Computed values

Si→In substitution at the ScSi(010)/Si(001) junction interface, 1.69×10¹⁴ cm⁻² by HSE06 (remark: a nearly equal site gives another shift; a lone dopant may differ; an idealized interface; the same calculation in r2SCAN failed its lab check) -> relative energy when substituting for Si in the bulk-like region of Si (main interface site = 0) 1.13 eV, energy for Si-site substitution in the third atomic layer of Si with respect to the main interfacial site 0.10 eV, energy difference ΔE (substitutional site in the 2nd Si atomic plane minus main interfacial site) 0.00 eV, E_rel (Si site, ScSi interior, main interface site = 0) 0.90 eV
substitutional Pb impurity (Ge or Si site) at the Ge-on-Si(110) interface, 1.59×10¹⁴ cm⁻² by r2SCAN -> energy difference ΔE (substitutional site in the 2nd Ge atomic plane minus main interfacial site) 0.00 eV, relative energy when substituting for Ge in the bulk-like region of Ge (main interface site = 0) 0.01 eV
B-for-Ga or B-for-In substitution at the heterointerface of In0.25Ga0.75N on (0001)-oriented GaN, 2.85×10¹⁴ cm⁻² by r2SCAN -> E_rel (Ga site, GaN interior, main interface site = 0) 0.66 eV, energy on the Ga site in the fifth atomic layer of GaN relative to the main interface site 0.64 eV, energy difference (Ga site in the 3rd atomic plane of GaN minus main interface site) 0.65 eV, energy of the Ga-site substitutional defect in the first atomic layer on the GaN side, relative to the primary interface site 0.55 eV, solute energy relative to the main interface site (substituted for Ga, second atomic layer on the In0.25Ga0.75N side) 0.00 eV, E_rel (Ga site, In0.25Ga0.75N interior, main interface site = 0) 0.07 eV
tin impurity on the Si site at the C49 TiSi2(010)/Si(001) interface, 1.69×10¹⁴ cm⁻² by r2SCAN (remark: the contact is strongly strained; an idealized interface; this method failed its lab check) -> relative energy when substituting for Si in the bulk-like region of Si (main interface site = 0) 0.35 eV, energy for Si-site substitution in the sixth atomic plane of Si with respect to the main interfacial site 0.34 eV, energy for Si-site substitution in the third atomic layer of Si with respect to the main interfacial site 0.14 eV, energy difference ΔE (substitutional site in the 2nd Si atomic plane minus main interfacial site) 0.14 eV, E(Si site, 1st atomic layer of Si) − E(main interface site) 0.00 eV, E(X_Si, first atomic layer of C49-TiSi2) − E(X, main interface site) 0.07 eV